{"formula": "RhKGeO₄", "sg": "Imma", "xc": "r2SCAN shifted to the HSE06 gap", "n∞": 2.15, "high-frequency dielectric constant ε∞": 4.62, "refractive index n (λ = 589 nm)": 2.23, "zero-frequency electronic birefringence Δn(0)": 0.313, "589 nm birefringence": 0.389, "constringence": 17}
{"formula": "RhNa₂P₂", "sg": "P4/mbm", "xc": "r2SCAN", "main component Vzz of the EFG tensor at Na [×10²¹ V/m²]": -1.15, "ηQ(Na)": 0.79, "modulus of the sodium nuclear quadrupole coupling e²Qq/h [MHz]": 2.89, "highest Na NQR frequency [MHz]": 1.59, "main component Vzz of the EFG tensor at Rh [×10²¹ V/m²]": 5.32, "ηQ(Rh)": 0.00}
{"formula": "AlNiCo", "sg": "P3m1", "xc": "PBEsol", "electronic DOS in a window of about ±0.2 eV centered on the Fermi energy [states/eV per atom]": 1.012, "electron spin polarization in an energy window around EF [%]": -49.84, "largest on-site spin moment [μ_B]": 1.720}
{"formula": "WGe₂/ZnTe(001) contact", "xc": "r2SCAN with HSE06 band edges", "remark": "this method failed a lab check: a barrier's change between two contacts on one III–V crystal; this method failed a lab check: a barrier's change between two nitrides or other such compounds on Si or Ge", "electron injection barrier [eV]": 1.30, "hole injection barrier [eV]": 0.66}
{"formula": "ordered GeTe₀.₅Se₀.₅", "sg": "R3m", "xc": "r2SCAN+rVV10 shifted to the HSE06 gap", "refractive index perpendicular to the c axis at 589 nm": 4.88, "n (E ∥ c, λ = 589 nm)": 4.00}
{"formula": "FeCrYSi₂", "sg": "I-4m2", "xc": "r2SCAN", "main component Vzz of the EFG tensor at Y [×10²¹ V/m²]": -4.41, "ηQ(Y)": 0.00, "main component Vzz of the EFG tensor at Cr [×10²¹ V/m²]": 0.63, "ηQ(Cr)": 0.00, "modulus of the chromium nuclear quadrupole coupling e²Qq/h [MHz]": 2.30, "highest Cr NQR frequency [MHz]": 1.15}
{"formula": "Ni₃B/AlGaSb₂(001) contact", "xc": "r2SCAN with HSE06 band edges", "remark": "this method failed its lab check", "electron injection barrier [eV]": 0.43, "hole injection barrier [eV]": 0.42}
{"formula": "Mo₄WNb₂Ta", "sg": "P2/m", "xc": "PET-OMat-S (machine-learned potential)", "arithmetic mean of the Voigt and Reuss shear moduli [GPa]": 78.33, "Young's modulus E in the Hill approximation [GPa]": 211.0, "highest Γ-point phonon frequency of the simulation cell [cm-1]": 251.7, "formation energy referenced to the P2/m phases of TaNb₃Mo₄ and TaW₃Mo₄ [meV atom⁻¹]": -7.381, "Hill-averaged Poisson ratio": 0.347, "longitudinal sound speed in the polycrystalline material [km/s]": 5.355}
{"formula": "Ru₃Nb₂Ta₁₀", "sg": "Cm", "xc": "r2SCAN", "density ρ [g/cc]": 15.03, "average nearest-neighbor distance [Å]": 2.759, "unit-cell edge length a [Å]": 7.909, "b [Å]": 13.69, "lattice constant c [Å]": 5.381, "conventional-cell β [degrees]": 119.4}
{"formula": "MnV2O5", "sg": "Cmcm", "xc": "r2SCAN+U", "44 component of the elastic stiffness tensor in Voigt notation [GPa]": 71.4, "55 component of the elastic stiffness tensor in Voigt notation [GPa]": 71.6, "66 component of the elastic stiffness tensor in Voigt notation [GPa]": 40.7}
{"formula": "TaNa₃S₄", "sg": "Fdd2", "xc": "r2SCAN", "avg. Bader charge (Na) [e]": 0.87, "avg. Bader charge (Ta) [e]": 2.09, "avg. Bader charge (S) [e]": -1.18}
{"formula": "UPaS₄", "sg": "I4₁/amd", "xc": "r2SCAN", "Pa 6d partial density of states at the Fermi level per eV per Pa atom": 0.044, "Pa 5f partial density of states at the Fermi level per eV per Pa atom": 1.28, "U 6d partial density of states at the Fermi level per eV per U atom": 0.076, "U 5f partial density of states at the Fermi level per eV per U atom": 1.84, "S 3p partial density of states at the Fermi level per eV per S atom": 0.035}
{"formula": "AlGaInP₃", "sg": "P3m1", "xc": "GFN1-xTB (tight binding)", "minimum optical phonon frequency ω_min at the Γ point (imaginary modes negative) [cm-1]": 50.22}
{"formula": "GdBiO4", "sg": "P21/c", "case": "(001) surface, ending in O over GdO", "xc": "r2SCAN", "displacement of surface oxygen atoms away from the middle of the slab [Å]": 0.00}
{"formula": "Al₂ScF₉", "sg": "P-3m1", "xc": "r2SCAN", "11 component of the elastic stiffness tensor in Voigt notation [GPa]": 199, "12 component of the elastic stiffness tensor in Voigt notation [GPa]": 64.2, "13 component of the elastic stiffness tensor in Voigt notation [GPa]": 96.7, "33 component of the elastic stiffness tensor in Voigt notation [GPa]": 178, "44 component of the elastic stiffness tensor in Voigt notation [GPa]": 101, "14 component of the elastic stiffness tensor in Voigt notation [GPa]": -44.3}
{"formula": "Zn₃Pt₂Hf", "sg": "P6/mmm", "xc": "r2SCAN", "width of the hyperbolic frequency range [eV]": 0.00, "average imaginary part of the interband relative permittivity (800–2500 nm)": 23}